Simulation summary

At the r2SCAN+rVV10 level, neutral V_Cd in Ag₂CdSnSe₂S₂ (#42) (Cd-rich conditions) shows an energy of formation with atoms fixed at their unrelaxed positions of 3.07 eV and a change in net magnetic moment of 0.0 Bohr magnetons.

According to PBEsol, Au2In2B (Immm) has a lowest optical phonon frequency at Γ (imaginary shown as negative) of -223.3 cm^-1.

According to r²SCAN, ScGaSn (#63) has a G of 45.2 GPa, a Young's modulus of 112 GPa, a Poisson coefficient of 0.24, a density ρ of 6.18 g/cm3, a K of 72.1 GPa and a universal anisotropy of 0.61.

At the r²SCAN level, Au₇ZnIn₂Sb₂ (#139) shows a ρ × λ (worst axis) of 42.7 ×10⁻¹⁶ Ω m².

According to HISS, Ti2Cd (I4/mmm) has a lowest optical phonon frequency at Γ (imaginary shown as negative) of 105.3 cm^-1.

According to r²SCAN, VNi3Pt6 (P21/m) has a vanadium electric field gradient (Vzz) of -1.17 ×10²¹ V/m², an asymmetry parameter η of the V EFG tensor of 0.28, an absolute value of eQV_zz/h at the vanadium nucleus of 1.46 MHz and a highest V NQR frequency of 0.311 MHz.

At the LDA level, BiCuSeTe (R-3m) shows a calculated minimum vertical band gap of 0.272 eV.

At the r2SCAN+rVV10 level, K₂Bi₈Se₁₃ (#12) (temp. 300 K) shows a frequency ω at which the normalized cumulative κL of 100 nm grains reaches 50% of 27 cm^-1 and a frequency ω at which the normalized cumulative κL of 100 nm grains reaches 90% of 93 cm^-1.